Computed values

According to HSE12+SOC, ScZrSnN [P-3m1] has a mean atomic volume of 16.9 Å³/atom.
At the r²SCAN level, Ca(OH)Cl [P63mc, hexagonal] shows a static k value of 6.7.
According to r2SCAN + SOC, CuAu-ordered InGaP2 [P-4m2] has an intrinsic thermopower at 900 K with a scattering rate proportional to the density of states of -716 μV/K.
According to r²SCAN, FeRuRhSi [F-43m, cubic] has a Fe 3d PDOS per atom integrated over occupied states of 6.5, a mean energy of the filled iron 3d states measured from the Fermi level of -4.28 eV, a Ru 4d PDOS per atom integrated over occupied states of 7.6, a mean energy of the filled ruthenium 4d states measured from the Fermi level of -3.39 eV, a Rh 4d PDOS per atom integrated over occupied states of 8.4 and a mean energy of the filled rhodium 4d states measured from the Fermi level of -3.96 eV.
At the HSE level, MgFeAlO4 [Imma, orthorhombic] shows a calculated smallest direct gap of 4.24 eV.
According to r²SCAN, CaFe2As2 [I4/mmm, tetragonal] has a crystal density of 5.39 g/cm³, a formation energy ΔEcp relative to the most competing phases of 7 meV atom⁻¹, an E_coh of 4.01 eV atom⁻¹ and a D(EF) of 0.11 per eV per atom.
At the HSE06+D3 level, ilmenite NaNbO3 shows a formation energy from the elements of -2.60 eV atom⁻¹. Experiment gives NaNbO3 (Pbcm) a formation enthalpy of -1315.9 kJ/mol (298 K).
According to r2SCAN+rVV10, a MgBr2/MgPSe3 heterobilayer has an E_bind of 10.2 meV Å⁻², an interface spacing of 3.59 Å and a dipole-induced potential step at the interface of -0.0525 eV.
According to r²SCAN, Mo3S4 [P-1, triclinic] has a Mo-projected ⟨ωph⟩ of 201 cm⁻¹ and a S-projected ⟨ωph⟩ of 310 cm⁻¹.
At the r2SCAN+rVV10 level, Zn2InAlSeS4(0001) surface [R3m, rhombohedral] (remark: may be polar) shows a γ_surf of 0.60 J/m^2.
According to r2SCAN+rVV10, YInSnCl6 [P312, trigonal] has a calculated smallest direct gap of 3.51 eV and a calculated energy gap including spin-orbit interaction of 3.35 eV.
According to r2SCAN+U, Ag2MgCoF6 [P21/c, monoclinic] has an asymptotic Curie temperature of -1.6 K.